First-principles data

Within r²SCAN, W5SiB2 (space group I4/mcm) is found to have a net moment of 0.00 μB/formula unit.
Within r²SCAN, WNiBe (space group #62) is found to have a net moment m per formula unit of 0.00 μB.
La15MoO16Se4S8 (space group #25) was studied in r²SCANh (remark: the magnetic order is undecided), where its total spin moment equals 3.00 μB/formula unit.
InSb2Se3 (space group #164) was studied in r²SCAN+rVV10, where its total spin moment equals 0.00 μB per formula unit.